DFT results

Crystal  Space group  Theory  Remark  Net moment [μB/formula unit]
orthorhombic As3LaMn5  Cmcm, no. 63  GGA-PBE  -  0.00
trigonal CrNi9W2  P-3m1, no. 164  GGA-PBEsol  another spin order may be lower  5.34